HSEsol gives tetragonal BeHgS2 [I-42d] a low-frequency dielectric constant of 12.2.

DFT (r2SCAN) gives hexagonal B2Co3Ti [P6/mmm] an Im ε_inter at ħω = 0.5 eV of 72, an Im ε_inter at ħω = 0.75 eV of 46, an Im ε_inter at ħω = 1 eV of 29, an Im ε_inter at ħω = 1.25 eV of 32, an Im ε_inter at ħω = 1.5 eV of 33 and an Im ε_inter at ħω = 2 eV of 22.

PBEsol+DMFT predicts that neutral interstitial H in hexagonal Co6IrNi [P-6m2] (24 atoms per supercell) has a largest local d moment surviving at long times in the paramagnet of 0.683 μB and a largest equal-time local magnetic moment of any d shell of 1.595 μB.

r2SCAN+rVV10 gives rhombohedral Bi3I6Te2Tl [R-3m] an atomic volume of 42.7 Å³/atom.